| formula | space group | case | method | remark | result |
|---|---|---|---|---|---|
| GeS2 | I-42d | P_S defect | r²SCAN with HSE06 band edges | - | 300 K emission peak width (FWHM) for capture of a VBM hole by the -1 charge state 0.34 eV |
| Mg5Se4S | Immm | Li on Mg's site, site 2a at 0 0 0 | r²SCAN with HSE06 band edges | further charges may be stable | number of unpaired electrons in the 0 charge state 1; number of unpaired electrons in the -1 charge state 0.00 |
| CsCuS3Sc | Cmcm | - | HSE06 hybrid DFT | - | calculated direct gap Eg^dir 0.74 eV |
| Hf5FeRh4 | P4/mmm | - | r²SCAN + SOC | - | μ_orb of Fe (spins ∥ c) 0.040 μB; Fe orbital moment for magnetization along the a axis 0.033 μB |